Calculated properties

[PBEsol+DMFT] Mn2AlGe in I4mm: electronic heat capacity coefficient γ = 10.660 mJ/(mol K²)
[PBEsol+DMFT] tetragonal MoCs2Br5I in #107, constrained to the Rb2MoBr5I lattice: electronic heat capacity coefficient γ = 124.02 mJ/(mol K²)
[PBEsol+DMFT] rhombohedral Mo2Ta5 in #166: electronic heat capacity coefficient γ = 16.331 mJ/(mol K²)
[PBEsol+DMFT] CuV2S6 in C2/m: electronic heat capacity coefficient γ = 8.334 mJ/(mol K²)
[PBEsol+DMFT] B27-TiB, +2.4% isotropic strain within the (010) plane: electronic heat capacity coefficient γ = 2.810 mJ/(mol K²); vs measured: unstrained TiB (Pnma): Sommerfeld coefficient = 2.96 mJ/(mol K²)
[PBEsol+DMFT] MgNi in P63/mmc, (10-10) surface, 4.3 Å film: electronic heat capacity coefficient γ = 5.024 mJ/(mol K²)
[PBEsol+DMFT] TiRu2NiAl2 in P4mm: electronic heat capacity coefficient γ = 5.070 mJ/(mol K²)
[PBEsol+DMFT] hexagonal NbLa3Sb5 in #193: electronic heat capacity coefficient γ = 12.087 mJ/(mol K²)
[PBEsol+DMFT] tetragonal SnPtRhSc in #119: electronic heat capacity coefficient γ = 3.060 mJ/(mol K²)
[PBEsol+DMFT] tetragonal LiPdV2 in #123: electronic heat capacity coefficient γ = 15.184 mJ/(mol K²)
[PBEsol+DMFT] orthorhombic SnAgNi2 in #40, under an applied pressure of 4 GPa: electronic heat capacity coefficient γ = 9.044 mJ/(mol K²)
[PBEsol+DMFT] tetragonal Ni7Ta in #139: electronic heat capacity coefficient γ = 22.368 mJ/(mol K²)
[PBEsol+DMFT] tetragonal PdHf3 in #123: electronic heat capacity coefficient γ = 7.440 mJ/(mol K²)
[PBEsol+DMFT] orthorhombic Ag3Pt3Ru2 in #25: electronic heat capacity coefficient γ = 49.256 mJ/(mol K²)
[PBEsol+DMFT] hexagonal AgCo3 in #187, (11-20) surface, 3.9-Å-thick slab: electronic heat capacity coefficient γ = 196.36 mJ/(mol K²)
[PBEsol+DMFT] cubic Ru3HfC in #221, -1.6% isotropic strain within the (110) plane: electronic heat capacity coefficient γ = 4.110 mJ/(mol K²)
[PBEsol+DMFT] trigonal Mn2CaP2 in #164: electronic heat capacity coefficient γ = 63.90 mJ/(mol K²)
[PBEsol+DMFT] hexagonal Al6Ga2Mn in #189, P-62m configuration, 0% heteroatomic pairs: electronic heat capacity coefficient γ = 6.696 mJ/(mol K²)
[PBEsol+DMFT] rhombohedral Cu3Ni in #166, (11-20) surface, 3.7-Å-thick slab: electronic heat capacity coefficient γ = 17.124 mJ/(mol K²)
[PBEsol+DMFT] Ni2AuIn in P4/mmm: electronic heat capacity coefficient γ = 3.476 mJ/(mol K²)
[PBEsol+DMFT] hexagonal RuB in #187: electronic heat capacity coefficient γ = 1.382 mJ/(mol K²)
[PBEsol+DMFT] TaNb4 in P-1: electronic heat capacity coefficient γ = 17.450 mJ/(mol K²); vs measured: Nb0.8Ta0.2 (alloy, Im-3m): Sommerfeld coefficient = 7.25 mJ/(mol K²)
[PBEsol+DMFT] tetragonal Bi2Ni2Sr3BaO12 in #115: electronic heat capacity coefficient γ = 7.16 mJ/(mol K²)
[PBEsol+DMFT] tetragonal FeNaP in #129, (101) surface, 16.4-Å-thick slab: electronic heat capacity coefficient γ = 8.184 mJ/(mol K²)
[PBEsol+DMFT] hexagonal MnCo4Fe in #191, +1.2% uniaxial strain parallel to [0001]: electronic heat capacity coefficient γ = 72.84 mJ/(mol K²)
[PBEsol+DMFT] TaTiSi4 in C2/m: electronic heat capacity coefficient γ = 6.864 mJ/(mol K²)
[PBEsol+DMFT] Fe2MoTe6 in C2/m: electronic heat capacity coefficient γ = 12.834 mJ/(mol K²)
[PBEsol+DMFT] orthorhombic AlCuTi in #74: electronic heat capacity coefficient γ = 16.224 mJ/(mol K²)
[PBEsol+DMFT] cubic FeCrTa2 in #225, +2% isotropic strain within the (001) plane: electronic heat capacity coefficient γ = 6.128 mJ/(mol K²)
[PBEsol+DMFT] Rh2AuZn3 in Cmmm: electronic heat capacity coefficient γ = 2.658 mJ/(mol K²)
[PBEsol+DMFT] monoclinic PbRuLaSi in #11, uniaxially strained by +2% along [010], zero transverse strain: electronic heat capacity coefficient γ = 3.884 mJ/(mol K²)
[PBEsol+DMFT] tetragonal Ni5VAs in #123: electronic heat capacity coefficient γ = 37.618 mJ/(mol K²)